Simulation summary

Calculations on Cu₅Cr₂O₁₀ (No. 2) with r2SCAN+U yield a Cr–O nearest-neighbor distance of 1.63 Å and a Cu–O nearest-neighbor distance of 1.89 Å.
With r2SCAN meta-GGA, we obtain for Ca₃Pd₄As₄ (No. 47) a Pd–As nearest-neighbor distance of 2.42 Å, a Ca–As nearest-neighbor distance of 3.13 Å and a Ca–Pd nearest-neighbor distance of 3.14 Å.
Calculations on Nb2P (Pmma) with r2SCAN meta-GGA yield a Nb–P nearest-neighbor distance of 2.46 Å.
With r2SCAN meta-GGA, we obtain for Na₄PbSi₂S₆ (No. 5) a Si–S nearest-neighbor distance of 2.13 Å, a Na–S nearest-neighbor distance of 2.82 Å and a Pb–S nearest-neighbor distance of 2.98 Å.